First-principles data

compound & space group & case & functional & remark & result \\
\hline
Cd4S3Te & R3m & - & HSE06 & - & theoretical band gap 0.67 eV \\
Ni4BiSb12 & Im-3 & - & r2SCAN & - & mean Bader charge (Ni) -0.21 e; mean Bader charge (Bi) 0.13 e; mean Bader charge (Sb) 0.06 e \\
Mg3AgBi & P21/m & - & HSE06 & - & theoretical band gap 0.00 eV \\
V2CPb & P63/mmc & - & LAK & - & density of states within about 0.2 eV of the Fermi level 0.533 states/eV per atom \\
Cu3(TeO3)Cl3 & P-1 & - & r2SCAN & - & distance to the next valence band of its spin 0.00 eV \\
CaBiO2Cl & Cmcm & - & PET-MAD-S 1.6 (machine-learned potential) & - & lowest optical phonon at the zone centre (negative if imaginary) 64.16 cm⁻¹ \\
TiNi2P2 & P-3m1 & - & r2SCAN & - & permittivity at 633 nm (ε1) 2.2; permittivity at 633 nm (ε2) 20 \\
hexagonal AlN(11-20) on a bcc Ta(100) substrate & - & - & r²SCAN+rVV10 & this method missed its lab check & electronic permittivity of the film along the normal 4.20 \\
Cu2CdSiTe2S2 & C2 & - & r2SCAN & - & field gradient Vzz (Si) -0.27 ×10²¹ V/m²; field gradient's asymmetry (Si) 0.76; field gradient Vzz (Te) 38.9 ×10²¹ V/m²; field gradient's asymmetry (Te) 0.25; field gradient Vzz (S) 9.39 ×10²¹ V/m²; field gradient's asymmetry (S) 0.35 \\
PrCuS2 & P21/c & at a temperature of 300 K & r2SCAN & - & cubic forces at classical thermal displacements percent of harmonic 20; four phonon percent of heat carrying phonons scattering 24; tunnelling percent of conductivity 22 \\
InAl5AsSb5 & P3m1 & biaxial ε∥ = +3%, (11-20) plane & r2SCAN & - & lowest optical phonon at the zone centre (negative if imaginary) 32.51 cm⁻¹ \\
Al2PSb & Pmc21 & -1.2% uniaxial strain along [001] & r2SCAN & - & energy relative to the unstrained cell 1.537 meV/atom; uniaxial stress, positive in tension -1.665 GPa \\
RbMgCl3 (rubidium magnesium trichloride) & P63/mmc & (10-12)-oriented surface, outermost layer half a layer of Cl, subsurface Mg & r²SCAN+rVV10 & - & surface energy 0.36 J/m² \\
thiospinel CuTi2S4 & Fd-3m & - & r2SCAN & - & elastic constant (C11) 145 GPa; elastic constant (C12) 77.0 GPa; elastic constant (C44) 46.1 GPa \\
costibite (cobalt sulfoantimonide) & - & electrons as charge carriers & r²SCAN+SOC & The undoped crystal's own electrons and holes change the coefficient by 10 μV/K or more up to 10²⁰ per cm³ at 300 K, up to 10²⁰ at 600 K and up to 10²¹ at 900 K, and the second set's often at heavier doping and lower temperature too. Those values, of which some even have their sign reversed, hang on the overlap, and on giving electrons and holes the same relaxation time. r2SCAN can close a real gap. HSE06 gives these bands a gap of 0.58 eV & Seebeck coefficient at 300 K (doping 1e+18 per cm³) 20 μV/K; Seebeck coefficient at 300 K (doping 1e+19 per cm³) 7 μV/K; Seebeck coefficient at 300 K (doping 1e+20 per cm³) -86 μV/K; Seebeck coefficient at 300 K (doping 1e+21 per cm³) -55 μV/K \\
YRhSb & P-62m & - & r2SCAN & - & wavelength (dip in reflectance) 480 nm; reflectance (dip in reflectance) 43 % \\
1L-SnSe supported on Bi(01-12) & - & - & r²SCAN+rVV10 & - & unrelaxed work of separation 0.449 J/m²; spacing 3.25 Å; work function of the contact 4.04 eV; change of vacuum level on adding the sheet 0.108 eV \\
Ca3Pd8Sb & R3m & - & r2SCAN & - & interband ε2 (3 eV) 12; interband ε2 (5 eV) 5.9 \\
NaZrS2 & R-3m & (11-20)-oriented surface, 7.2 Å thin film & HSE06 & - & density of states within about 0.2 eV of the Fermi level 0.246 states/eV per atom \\
YAu2Ga2 & P4/nmm & - & SevenNet-0 (machine-learned potential) & - & elastic constant C44 9.92 GPa; Poisson's ratio (Hill average) 0.464 \\
WRh2Cu & I4/mmm & - & r²SCAN+SOC & - & density of states within about 0.2 eV of the Fermi level 0.423 states/eV per atom; mean Fermi velocity 5.720 10⁵ m/s \\
AlBN2 & Pmn21 & at 8 GPa & PBEsol & without LO-TO splitting & highest zone-center phonon frequency 1023 cm⁻¹ \\
HfZrO4 & Pc & Al on Hf's site next to Si on Hf's site, an ordered alloy & HSE06 & - & transition level above valence band (0/-1) 0.98 eV; transition level below conduction band (0/-1) 4.61 eV \\
C17H17NO4Zn & C2 & - & r²SCAN+rVV10 & - & nearest neighbours (N–H) 1.02 Å; nearest neighbours (H–C) 1.08 Å; nearest neighbours (C–O) 1.26 Å; nearest neighbours (C–C) 1.39 Å; nearest neighbours (Zn–O) 1.99 Å \\
mercury thioindate thiospinel & - & temperature: 300 & Boltzmann equation in r²SCAN+rVV10 & - & mean lattice thermal conductivity in r2SCAN with dispersion forces at 300 K 1.8 W/(m K); lattice thermal conductivity in its worst direction at 300 K by the Boltzmann equation in r2SCAN 1.76 W/(m K); ratio of the best direction's lattice thermal conductivity to the worst's at 300 K by the Boltzmann equation in r2SCAN 1.00; mean width of the phonons, as a share of their frequency, at 300 K by the Boltzmann equation in r2SCAN 3.70 %; share of the lattice thermal conductivity that is tunnelling between modes at 300 K by the Boltzmann equation in r2SCAN 16.00 % \\
Li2GeSSe2 & Imm2 & - & HSEsol & - & volume 21.6 Å³ per atom \\
triple perovskite barium cobalt tantalate & - & neutral oxygen vacancy defect (next to 2 Ta), 30-atom host supercell, chemical potentials taken from the elemental phases & HSE06 & doubtful: it includes the strain energy of another functional's geometry & formation energy 6.75 eV \\
CaI4 & P-1 & - & r²SCAN+rVV10 & - & theoretical least direct gap 1.58 eV; theoretical band gap with spin-orbit coupling 1.40 eV \\
CuAu5Al4 & Immm & - & r2SCAN & - & permittivity at 633 nm (ε1) -8.7; permittivity at 633 nm (ε2) 20 \\
MgPd4In3 & I4/mmm & - & r2SCAN & - & colour CIELAB (L*) 74; colour CIELAB (a*) 19; colour CIELAB (b*) 14; colour CIELAB (C*) 24 \\
rutile tin(IV) oxide & - & diffusion of the F_O-Vac_O complex, q = +3 & r2SCAN & The guest and the vacancy have formal charges of one sign, so they may repel, and be kept together only by the definition; this method missed its lab check & migration barrier (in all three dimensions) 1.46 eV \\
Zr6FeZn & C2/m & - & r2SCAN & - & mean field temperature 69 K; Curie Weiss temperature -33 K; magnon bandwidth 49 meV; fastest magnon speed 23 km/s \\